We ran r2SCAN on TiMo2C2 (Cmcm) and found that its lowest optical vibration at Γ is 134 cm⁻¹ and its highest vibration at Γ, without the longitudinal shift is 667 cm⁻¹.
When Pb4MgS5 (R-3m) is calculated with r²SCAN+rVV10, the lowest optical vibration at Γ is 34 cm⁻¹, the highest vibration at Γ, with the longitudinal shift is 309 cm⁻¹ and the mean frequency of the polar vibrations is 84 cm⁻¹.